Calculated properties

Formula; Space group; Case; Theory; Remark; Result
Cu₂Mg(PO₄)₂; C2, No. 5; -; r2SCAN meta-GGA; -; "effective hole mass 3° away from the [101̄] direction 3.5 m₀; b-axis hole mass m_h,b 4.3 m₀; effective hole mass 3° away from the [101] direction 14 m₀"
TaCoAl2; P4/mmm; -; r2SCAN meta-GGA; -; "logarithmic derivative of the magnetic moment with respect to volume 3.37; K 169 GPa"
AgZn₂MnS₄; I4̄2m, No. 121; -; r2SCAN meta-GGA; -; volume per atom 20.6 Å^3/atom
K2Ca2PAs; P4mm; -; rMS-RPBEl; -; conduction-band effective mass 0.28 m₀
YInSnBr₆; P312, No. 149; -; HSE06 hybrid DFT; -; "calculated minimum direct band gap 3.54 eV; calculated E_gap with SO coupling 3.29 eV; calculated direct band gap with SOC 3.47 eV"
ZrGeTe3Se; Cmc21; -; r2SCAN+rVV10 and r2SCAN; signs depend on the cell's orientation; "piezoelectric charge coefficient d15 7.6 pC/N; piezoelectric charge coefficient d24 10.5 pC/N; piezoelectric charge coefficient d31 -2.4 pC/N; piezoelectric charge coefficient d32 14.4 pC/N; piezoelectric charge coefficient d33 -1.9 pC/N"
TaW2Si6; C222; -; r2SCAN meta-GGA; -; "Si–Si nearest-neighbor distance 2.53 angstrom; W–Si nearest-neighbor distance 2.55 angstrom; Ta–Si nearest-neighbor distance 2.58 angstrom"
TiFeIrAl; F4̄3m, No. 216; T/K = 300; r2SCAN meta-GGA; -; "frequency at which the normalised accumulated lattice thermal conductivity reaches 50% 88 1/cm; frequency at which the normalised accumulated lattice thermal conductivity reaches 90% 257 1/cm"
Fm-3m HfO2(110), distorted by relaxation, on Pm-3m RuAl(110); -; -; r2SCAN+rVV10; this method missed its lab check; out-of-plane ε_∞ of the film 4.76
SmTiGe; P4/nmm; -; r2SCAN meta-GGA; -; B_0 84 GPa
Rb₂AgRhH₆; P3̄m1, No. 164; -; DFT (PBEsol); -; "elastic stiffness constant C13 0.71 GPa; elastic stiffness constant C33 133.0 GPa; elastic stiffness constant C44 2.91 GPa; Poisson's ratio (Voigt–Reuss–Hill average) 0.294"
MgAs₄; P4₁2₁2, No. 92; T/K = 600; r2SCAN meta-GGA; -; "median heat-carrier MFP 20 nm; median velocity of the phonons responsible for heat conduction 2.1 km s⁻¹; κ-weighted median phonon relaxation time 9.4 ps"